First-principles data

According to r2SCAN, BaLaScO4 (P4/nmm) has a formation energy of -3.5 eV/atom.
According to MACE-MPA-0 (machine-learned potential), Au2PdSn (P-6m2, hexagonal) has a volume of 22 Å³/atom.